Computed values

r2SCAN+D3(BJ) run on ZrTiSe3S3 (Pm) finished: calculated electronic band gap = 0.75 eV
HSE06 run on Ca2AgHgF8 (P-1, #2) finished: calculated electronic band gap = 3.07 eV